First-principles data

## ordered Mg0.25Hg0.25Zn0.5Se (I-42m, tetragonal)
AMSET without the carriers' screening of phonons (r2SCAN's bands fitted to HSE06's, with spin-orbit coupling) results
electron mobility at 600 K (AMSET): 96 cm² V⁻¹ s⁻¹
AMSET power factor at 600 K and optimal electron doping: 3.4 μW/(cm K²)
thermoelectric power from AMSET for 10¹⁹ electrons/cm³ at 600 K: -162 uV/K
zT_max (n-type, 600 K, assumed κ_lat): 0.17
μ_e (AMSET, 600 K, second-best axis): 96 cm² V⁻¹ s⁻¹
polar optical phonon scattering rate of electrons in the pure crystal at 600 K: 110.4 per ps